First-principles data

r²SCAN run on tetragonal Zr₆C₂N in P4₂/mnm finished: cell volume per atom = 17 Å³/atom
r2SCAN+rVV10 run on rhombohedral NbSiSe₃ in R3̄ finished: cell volume per atom = 23 Å³/atom